Computed values

Within DFT (r2SCAN), NdSmO3 [Ibca] (remark: 4f moments left out) is found to have a net magnetic moment of 0.0 μB/atom.